r2SCAN+U run on Cu2YbSr2O4Cl2 in I4/mmm, #139 finished: plasma frequency = 1.56 eV, rms Fermi velocity = 1.36 ×10⁵ m/s, resistivity times mean free path = 67.9 ×10⁻¹⁶ Ω m², lowest plasma frequency = 0.07 eV, highest plasma frequency = 1.91 eV, resistivity times mean free path along best axis = 45.5 ×10⁻¹⁶ Ω m²
DFT-r2SCAN run on GaPtMnCr in F-43m, #216 finished: plasma frequency = 5.01 eV, rms Fermi velocity = 4.22 ×10⁵ m/s, resistivity times mean free path = 9.95 ×10⁻¹⁶ Ω m², spin polarisation of current = 22 %
DFT-r2SCAN run on BaIn2Sn2 in I4/mmm finished: plasma frequency = 3.90 eV, rms Fermi velocity = 6.77 ×10⁵ m/s, resistivity times mean free path = 24.0 ×10⁻¹⁶ Ω m², lowest plasma frequency = 2.23 eV, highest plasma frequency = 4.51 eV, resistivity times mean free path along best axis = 18.7 ×10⁻¹⁶ Ω m²
DFT-r2SCAN run on SrAgAl3 in I4mm finished: plasma frequency = 5.46 eV, rms Fermi velocity = 8.62 ×10⁵ m/s, resistivity times mean free path = 14.3 ×10⁻¹⁶ Ω m², lowest plasma frequency = 5.27 eV, highest plasma frequency = 5.55 eV, resistivity times mean free path along best axis = 13.6 ×10⁻¹⁶ Ω m²
DFT-r2SCAN run on GaNi9Ti2 in P4/mmm, #123 finished: plasma frequency = 2.34 eV, rms Fermi velocity = 2.33 ×10⁵ m/s, resistivity times mean free path = 27.5 ×10⁻¹⁶ Ω m², lowest plasma frequency = 2.16 eV, highest plasma frequency = 2.43 eV, resistivity times mean free path along best axis = 24.9 ×10⁻¹⁶ Ω m²
DFT-r2SCAN run on GaMgSr in C2/m, #12 finished: plasma frequency = 3.59 eV, rms Fermi velocity = 4.82 ×10⁵ m/s, resistivity times mean free path = 20.5 ×10⁻¹⁶ Ω m², lowest plasma frequency = 2.64 eV, highest plasma frequency = 4.20 eV, resistivity times mean free path along best axis = 17.3 ×10⁻¹⁶ Ω m²
r2SCAN+rVV10 run on RuMn2Te6 in P-31m, #162 finished: plasma frequency = 2.34 eV, rms Fermi velocity = 2.99 ×10⁵ m/s, resistivity times mean free path = 30.0 ×10⁻¹⁶ Ω m², lowest plasma frequency = 1.57 eV, highest plasma frequency = 2.64 eV, resistivity times mean free path along best axis = 24.0 ×10⁻¹⁶ Ω m²
DFT-r2SCAN run on Al3CrY3Si2 in P-62m, #189 finished: plasma frequency = 2.21 eV, rms Fermi velocity = 3.68 ×10⁵ m/s, resistivity times mean free path = 39.7 ×10⁻¹⁶ Ω m², lowest plasma frequency = 1.25 eV, highest plasma frequency = 3.38 eV, resistivity times mean free path along best axis = 17.9 ×10⁻¹⁶ Ω m²
DFT-r2SCAN run on Fe3Sc2Si in P63/mmc, #194 finished: plasma frequency = 1.05 eV, rms Fermi velocity = 1.91 ×10⁵ m/s, resistivity times mean free path = 90.4 ×10⁻¹⁶ Ω m², lowest plasma frequency = 0.96 eV, highest plasma frequency = 1.20 eV, resistivity times mean free path along best axis = 67.9 ×10⁻¹⁶ Ω m²
DFT-r2SCAN run on EuPd2P2 in I4/mmm finished: plasma frequency = 3.68 eV, rms Fermi velocity = 4.25 ×10⁵ m/s, resistivity times mean free path = 16.2 ×10⁻¹⁶ Ω m², lowest plasma frequency = 3.40 eV, highest plasma frequency = 4.18 eV, resistivity times mean free path along best axis = 13.0 ×10⁻¹⁶ Ω m²
r2SCAN+rVV10 run on PdBa4 in P2/m, #10 finished: plasma frequency = 1.80 eV, rms Fermi velocity = 3.74 ×10⁵ m/s, resistivity times mean free path = 59.2 ×10⁻¹⁶ Ω m², highest plasma frequency = 2.28 eV, resistivity times mean free path along best axis = 37.2 ×10⁻¹⁶ Ω m²
DFT-r2SCAN run on iron platinum (FePt) in Pmma, #51 finished: plasma frequency = 6.12 eV, rms Fermi velocity = 6.22 ×10⁵ m/s, resistivity times mean free path = 10.1 ×10⁻¹⁶ Ω m², lowest plasma frequency = 5.80 eV, highest plasma frequency = 6.43 eV, resistivity times mean free path along best axis = 7.34 ×10⁻¹⁶ Ω m²